Calculated properties

Crystal & Space group & System & Functional & Remark & Result \\
\hline
LiErS2 & R-3m & electrons & r2SCAN + SOC & - & thermopower at 600 K for a doping level of 1e+18 cm⁻³ -606 μV/K; thermopower at 600 K for a doping level of 1e+19 cm⁻³ -408 μV/K; thermopower at 600 K for a doping level of 1e+20 cm⁻³ -217 μV/K; thermopower at 600 K for a doping level of 1e+21 cm⁻³ -72 μV/K \\
monoclinic CsV3O8 & No. 11 & conduction electrons & r2SCAN + SOC & - & thermopower at 600 K for a doping level of 1e+18 cm⁻³ -704 μV/K; thermopower at 600 K for a doping level of 1e+19 cm⁻³ -506 μV/K; thermopower at 600 K for a doping level of 1e+20 cm⁻³ -307 μV/K; thermopower at 600 K for a doping level of 1e+21 cm⁻³ -113 μV/K \\
hexagonal La2O3 & P-3m1 & electrons & HSE06 + SOC & - & thermopower at 600 K for a doping level of 1e+18 cm⁻³ -731 μV/K; thermopower at 600 K for a doping level of 1e+19 cm⁻³ -533 μV/K; thermopower at 600 K for a doping level of 1e+20 cm⁻³ -339 μV/K; thermopower at 600 K for a doping level of 1e+21 cm⁻³ -164 μV/K \\
monoclinic BiInSe2 & No. 12 & conduction electrons & HSE06 + SOC & - & thermopower at 600 K for a doping level of 1e+18 cm⁻³ 29 μV/K; thermopower at 600 K for a doping level of 1e+19 cm⁻³ 27 μV/K; thermopower at 600 K for a doping level of 1e+21 cm⁻³ -29 μV/K \\
Ba3Zr2S7 & I4/mmm & electrons & r2SCAN + SOC & The undoped crystal's own electrons and holes change the coefficient by 10 μV/K or more up to 10¹⁸ per cm³ at 900 K, and the second set's often at heavier doping and lower temperature too. Those values hang on the gap, and on giving electrons and holes the same relaxation time. r2SCAN usually makes a gap too narrow. HSE06 gives these bands a gap of 1.24 eV & thermopower at 600 K for a doping level of 1e+18 cm⁻³ -515 μV/K; thermopower at 600 K for a doping level of 1e+19 cm⁻³ -319 μV/K; thermopower at 600 K for a doping level of 1e+20 cm⁻³ -135 μV/K \\
monoclinic SrTa2O6 & No. 12 & conduction electrons & r2SCAN + SOC & - & thermopower at 600 K for a doping level of 1e+18 cm⁻³ -694 μV/K; thermopower at 600 K for a doping level of 1e+19 cm⁻³ -497 μV/K; thermopower at 600 K for a doping level of 1e+20 cm⁻³ -305 μV/K; thermopower at 600 K for a doping level of 1e+21 cm⁻³ -149 μV/K \\
hexagonal LiAsF6·3H2O & No. 186 & conduction electrons & r2SCAN + SOC & - & thermopower at 600 K for a doping level of 1e+18 cm⁻³ -582 μV/K; thermopower at 600 K for a doping level of 1e+19 cm⁻³ -384 μV/K; thermopower at 600 K for a doping level of 1e+20 cm⁻³ -196 μV/K; thermopower at 600 K for a doping level of 1e+21 cm⁻³ -53 μV/K \\
NaCl-type ScAs & - & conduction electrons & r2SCAN + SOC & The undoped crystal's own electrons and holes change the coefficient by 10 μV/K or more up to 10²¹ per cm³ at 300 K, up to 10²¹ at 600 K and up to 10²¹ at 900 K, and the second set's often at heavier doping and lower temperature too. Those values hang on the overlap, and on giving electrons and holes the same relaxation time. r2SCAN can close a real gap. HSE06 gives these bands no gap & thermopower at 600 K for a doping level of 1e+18 cm⁻³ -10 μV/K; thermopower at 600 K for a doping level of 1e+19 cm⁻³ -10 μV/K; thermopower at 600 K for a doping level of 1e+20 cm⁻³ -10 μV/K; thermopower at 600 K for a doping level of 1e+21 cm⁻³ -15 μV/K \\
orthorhombic MgCd2S3 & No. 44 & p-type transport & HSE06 + SOC & - & thermopower at 600 K for a doping level of 1e+18 cm⁻³ 695 μV/K; thermopower at 600 K for a doping level of 1e+19 cm⁻³ 497 μV/K; thermopower at 600 K for a doping level of 1e+20 cm⁻³ 306 μV/K; thermopower at 600 K for a doping level of 1e+21 cm⁻³ 140 μV/K \\
NH4La(SO4)2 & P21/m & holes & HSE06 + SOC & The holes are so heavy that they may hop rather than move in bands, which the calculation assumes & thermopower at 600 K for a doping level of 1e+18 cm⁻³ 848 μV/K; thermopower at 600 K for a doping level of 1e+19 cm⁻³ 650 μV/K; thermopower at 600 K for a doping level of 1e+20 cm⁻³ 452 μV/K; thermopower at 600 K for a doping level of 1e+21 cm⁻³ 257 μV/K \\
trigonal LaPtSbO6 & No. 149 & p-type transport & r2SCAN + SOC & The holes are so heavy that they may hop rather than move in bands, which the calculation assumes & thermopower at 600 K for a doping level of 1e+18 cm⁻³ 837 μV/K; thermopower at 600 K for a doping level of 1e+19 cm⁻³ 638 μV/K; thermopower at 600 K for a doping level of 1e+20 cm⁻³ 440 μV/K; thermopower at 600 K for a doping level of 1e+21 cm⁻³ 241 μV/K \\
α-Sn & - & p-type transport & HSE06 + SOC & - & thermopower at 600 K for a doping level of 1e+18 cm⁻³ -126 μV/K; thermopower at 600 K for a doping level of 1e+19 cm⁻³ -36 μV/K; thermopower at 600 K for a doping level of 1e+20 cm⁻³ 106 μV/K \\
tetragonal ZnHfN2 & No. 122 & p-type transport & HSE06 + SOC & - & thermopower at 600 K for a doping level of 1e+18 cm⁻³ 799 μV/K; thermopower at 600 K for a doping level of 1e+19 cm⁻³ 601 μV/K; thermopower at 600 K for a doping level of 1e+20 cm⁻³ 403 μV/K; thermopower at 600 K for a doping level of 1e+21 cm⁻³ 209 μV/K \\
monoclinic Sn2OF5 & No. 12 & conduction electrons & r2SCAN + SOC & - & thermopower at 600 K for a doping level of 1e+18 cm⁻³ -496 μV/K; thermopower at 600 K for a doping level of 1e+19 cm⁻³ -300 μV/K; thermopower at 600 K for a doping level of 1e+20 cm⁻³ -126 μV/K \\
BaCuSi2P3 & P21/m & holes & r2SCAN + SOC & The undoped crystal's own electrons and holes change the coefficient by 10 μV/K or more up to 10¹⁸ per cm³ at 900 K, and the second set's often at heavier doping and lower temperature too. Those values hang on the gap, and on giving electrons and holes the same relaxation time. r2SCAN usually makes a gap too narrow. HSE06 gives these bands a gap of 1.13 eV & thermopower at 600 K for a doping level of 1e+18 cm⁻³ 556 μV/K; thermopower at 600 K for a doping level of 1e+19 cm⁻³ 361 μV/K; thermopower at 600 K for a doping level of 1e+20 cm⁻³ 180 μV/K; thermopower at 600 K for a doping level of 1e+21 cm⁻³ 59 μV/K \\
Ag5(AsO4)F2 & Amm2 & electrons & HSE06 + SOC & - & thermopower at 600 K for a doping level of 1e+18 cm⁻³ -454 μV/K; thermopower at 600 K for a doping level of 1e+19 cm⁻³ -260 μV/K; thermopower at 600 K for a doping level of 1e+20 cm⁻³ -98 μV/K \\